Simulation summary

* VYF6 [Fm-3m]: r2SCAN+U rigidity modulus 37.8 GPa, Young's modulus 99.8 GPa, ν 0.32, crystal density 3.03 g/cm³, incompressibility K 92.9 GPa, universal anisotropy factor A_U 6.6
* Cu4BiP10 [R3m]: r²SCAN rigidity modulus 52.3 GPa, Young's modulus 131 GPa, ν 0.25, crystal density 4.66 g/cm³, incompressibility K 86.3 GPa, universal anisotropy factor A_U 0.72
* VTaLa2O6 [P21/c]: r²SCAN rigidity modulus 68 GPa, Young's modulus 180 GPa
* GaAl31Sb38 [R3]: r2SCAN+rVV10 rigidity modulus 28 GPa, Young's modulus 72 GPa
* GaCdSbSe [R3m]: r2SCAN+rVV10 rigidity modulus 24.4 GPa, Young's modulus 63.7 GPa, ν 0.30, crystal density 5.59 g/cm³, incompressibility K 54.3 GPa, universal anisotropy factor A_U 0.77
* AlOF [Cmmm]: r²SCAN rigidity modulus 111 GPa, Young's modulus 272 GPa
* CoScB2O6 [R-3]: r²SCAN rigidity modulus 109 GPa, Young's modulus 278 GPa
* NbLi2F6 [P-31m]: r²SCAN rigidity modulus 31.7 GPa, Young's modulus 81.6 GPa, ν 0.29, crystal density 3.79 g/cm³, incompressibility K 63.7 GPa, universal anisotropy factor A_U 1.4